DFT results

Compound & Symmetry & Theory & Exciton singlet–triplet splitting [meV] & Lowest singlet exciton binding energy from the Bethe–Salpeter equation [eV] & E(first non-dark singlet) − E(S$_1$) [meV] \\
\hline
Na$_2$MgH$_4$ & No. 139 & the Bethe-Salpeter equation (on r²SCAN's bands) & 332.8 & 0.970 & 262 \\